Calculated properties

formula & space group & theory & remark & net magnetic moment [μB per formula unit] \\
\hline
CdLa2VO6 & R-3 & DFT-HSE06 & another spin order may be lower & 1.0 \\
Ti2TaW & F-43m & DFT-r2SCAN & - & 2.03 \\
ScAlTe & P4/nmm & DFT-r2SCAN & - & 0.71 \\
ZnGeO₃ ilmenite & - & DFT-HSE06 & - & 0.00 \\
MnNiAlO₄ & Imma & DFT-r2SCAN & another spin order may be lower & 6.00 \\
BaSr₂CdFe₂O₆ & Cm & revPBE & another spin order may be lower & 6.64 \\
C14H8Cl2FeN5S2 & P-1 & r²SCAN+rVV10 & - & 0.00 \\
FeS & P4/nmm & DFT-HSE06 & - & 0.00 \\
Cr3MnSi4 & R3 & DFT-PBEsol & - & 2.67 \\
Fe₂ZnGa₄ & I4/mmm & DFT-r2SCAN & - & 0.00 \\
LiThNpO₆ & Pbcn & DFT-r2SCAN & - & 0.00 \\
Mg3CoO6 & R-3 & DFT-PBEsol & another spin order may be lower & 3.0 \\
LiCoF₄ & P2₁/c & PBE+U & not the ground state & 4.00 \\
CdBe₂O₃ & Imm2 & DFT-r2SCAN & - & 0.00 \\
HfVO4 & P21 & DFT-PBE & another spin order may be lower & 1.00 \\
Mg₄GeSe₅ & I4/m & r²SCAN+rVV10 & - & 0.00 \\
Fe₄Pt₃Pd₂ & C2/m & r²SCAN+rVV10 & - & 14.60 \\
CrCoPt₆ & P4mm & DFT-HSE06 & - & 0.00 \\
RbLuW₂O₈ & C2/c & r²SCANh & - & 0.00 \\
V₂WFe₂ & R3̄m & DFT-r2SCAN & doubtful; another spin order may be lower & 2.91 \\
Mn7Rh2AgO12 & C2 & DFT-r2SCAN & another spin order may be lower & 31.99 \\
KGeIO₆ & P312 & DFT-HSE06 & - & 0.00 \\
ZrO(SO₄) & C2/c & DFT-r2SCAN & - & 0.00 \\
gamma-PdCl₂ & - & r²SCAN+rVV10 & - & 0.00 \\